First-principles data

Compound & Space group & Theory & Result \\
\hline
monoclinic C10H20CuN2O6 & P2_1/c, No. 14 & r2SCAN+rVV10 & minimum H–O interatomic distance 0.99 Å; minimum N–H interatomic distance 1.02 Å; minimum H–C interatomic distance 1.09 Å; minimum C–O interatomic distance 1.25 Å; minimum N–Cu interatomic distance 1.97 Å \\
monoclinic NiCoMnS3 & P2_1/m, No. 11 & r2SCAN+rVV10 & minimum Co–S interatomic distance 2.18 Å; minimum Ni–S interatomic distance 2.22 Å; minimum Mn–S interatomic distance 2.31 Å \\
rhombohedral TiSb3S8 & R-3m, No. 166 & r2SCAN+rVV10 & minimum Ti–S interatomic distance 2.45 Å; minimum Sb–S interatomic distance 2.60 Å \\
Ag3Zn4Ga & P4/mmm & DFT-r2SCAN & minimum Ag–Zn interatomic distance 2.79 Å; minimum Zn–Ga interatomic distance 2.80 Å \\
β-UO2(SO4) & P2_1/c, No. 14 & DFT-r2SCAN & minimum S–O interatomic distance 1.47 Å; minimum U–O interatomic distance 1.75 Å \\
trigonal Cr2RhTe6 & P-31m, No. 162 & r2SCAN+rVV10 & minimum Rh–Te interatomic distance 2.66 Å; minimum Cr–Te interatomic distance 2.70 Å \\
Y2HfSe5 & Pnma & DFT-r2SCAN & minimum Hf–Se interatomic distance 2.63 Å; minimum Y–Se interatomic distance 2.94 Å \\
PtCu4Au3 & I4/mmm & DFT-r2SCAN & minimum Cu–Au interatomic distance 2.65 Å; minimum Pt–Cu interatomic distance 2.65 Å \\
rhombohedral Hf2NbMn9 & R-3m, No. 166 & DFT-r2SCAN & shortest Mn–Mn bond length 2.48 Å; minimum Hf–Mn interatomic distance 2.88 Å; minimum Nb–Mn interatomic distance 2.95 Å \\
orthorhombic LaFeO3 & Pnma, No. 62 & r2SCAN+U & minimum Fe–O interatomic distance 2.01 Å; minimum La–O interatomic distance 2.41 Å \\
TiNbCrMn & F-43m & DFT-r2SCAN & minimum Nb–Cr interatomic distance 2.65 Å; minimum Nb–Mn interatomic distance 2.65 Å; minimum Ti–Cr interatomic distance 2.65 Å \\
Cr4InAlC2 & P-6m2 & DFT-r2SCAN & minimum Cr–C interatomic distance 2.01 Å; minimum Cr–Al interatomic distance 2.74 Å; minimum Cr–In interatomic distance 2.90 Å \\
tetragonal Sr3P2 & I-42d, No. 122 & r2SCAN+rVV10 & minimum Sr–P interatomic distance 2.98 Å \\
SrLaZnGa & F-43m & DFT-r2SCAN & minimum La–Zn interatomic distance 3.31 Å; minimum Sr–Ga interatomic distance 3.31 Å; minimum Sr–Zn interatomic distance 3.31 Å \\
trigonal Sr2CaAg3 & P-3m1, No. 164 & DFT-r2SCAN & minimum Sr–Ag interatomic distance 3.25 Å; minimum Ca–Ag interatomic distance 3.26 Å \\
orthorhombic Zr4Co3Zn & Pmm2, No. 25 & DFT-r2SCAN & minimum Zr–Co interatomic distance 2.58 Å; minimum Co–Zn interatomic distance 2.62 Å \\
monoclinic NaPrW2O8 & C2/m, No. 12 & DFT-r2SCAN & minimum W–O interatomic distance 1.77 Å; minimum Na–O interatomic distance 2.33 Å; minimum Pr–O interatomic distance 2.41 Å \\
tetragonal SrBeGeO4 & I-4, No. 82 & DFT-r2SCAN & minimum Be–O interatomic distance 1.63 Å; minimum Ge–O interatomic distance 1.75 Å; minimum Sr–O interatomic distance 2.50 Å \\
ScAuAl & Pnma & DFT-r2SCAN & minimum Au–Al interatomic distance 2.55 Å; minimum Sc–Au interatomic distance 2.90 Å \\
orthorhombic Lu2Ni2Al & Immm, No. 71 & DFT-r2SCAN & shortest Ni–Ni bond length 2.45 Å; minimum Ni–Al interatomic distance 2.49 Å; minimum Lu–Ni interatomic distance 2.79 Å \\
monoclinic Tl2SnF4 & P2_1/m, No. 11 & DFT-r2SCAN & minimum Sn–F interatomic distance 2.04 Å; minimum Tl–F interatomic distance 2.52 Å \\
FeNi12Cu3 & P4/mmm & DFT-r2SCAN & minimum Fe–Ni interatomic distance 2.47 Å; minimum Ni–Cu interatomic distance 2.47 Å; shortest Ni–Ni bond length 2.47 Å \\
triclinic CsNpSiS4 & P-1, No. 2 & r2SCAN+rVV10 & minimum Si–S interatomic distance 2.10 Å; minimum Np–S interatomic distance 2.84 Å; minimum Cs–S interatomic distance 3.44 Å \\
C16H11FO4 & P-1 & r2SCAN+rVV10 & minimum H–O interatomic distance 1.01 Å; minimum C–H interatomic distance 1.08 Å; minimum C–O interatomic distance 1.24 Å; minimum C–F interatomic distance 1.35 Å; shortest C–C bond length 1.36 Å \\